First-principles data

rhombohedral KNaSrCaI6 (R3) by HSE06 -> unit cell volume (hexagonal axes) 1333 Å³, number of formula units Z 3
triclinic BeGeF4 (P-1) by r²SCAN+rVV10 -> unit cell volume (Z = 2) 153.6 Å³
rhombohedral TaVB2 (R-3m) by PET-OMat-S (machine-learned potential) -> unit cell volume (hexagonal axes, Z = 3) 132.0 Å³, volume per atom 11.00 Å³
trigonal Ta6CN2 (P-31m) by PBE -> unit cell volume 122.7 Å³, number of formula units Z 1, volume per atom 13.64 Å³
orthorhombic NbCO4 (Cmm2) by PBE -> unit cell volume 382.1 Å³, number of atoms in the cell 24, volume per atom 15.92 Å³
monoclinic TlLaF6 (P21/m) by r2SCAN -> unit cell volume 213.6 Å³, number of atoms in the cell 16
rhombohedral Pb(OH)3 (R3) by r2SCAN -> unit cell volume (hexagonal axes, 42 atoms) 462.4 Å³
orthorhombic Mn2Fe3Pd7 (Fmmm) by r2SCAN (remark: not the ground state) -> unit cell volume (Z = 4) 694.2 Å³, volume per atom 14.46 Å³
La5As2O10(N3) (C2/m) by r²SCAN+rVV10 -> unit cell volume 619.2 Å³, number of atoms in the cell 40
Lu4HfZrN6 (C2/m) by SevenNet-l3i5 (machine-learned potential) -> unit cell volume 307.1 Å³, number of formula units Z 2
orthorhombic Sc2ZrMg (Pmmm) by PBEsol -> unit cell volume (4 atoms) 91.14 Å³, volume per atom 22.79 Å³
trigonal BaZnO2 (P3121) by vdW-DF-cx -> unit cell volume (12 atoms) 201.5 Å³, volume per atom 16.79 Å³